Computed values

According to DFT (PBEsol), Ta2O5 (space group Cmmm) has a volume of the unit cell (Z = 2) of 193.2 Å³.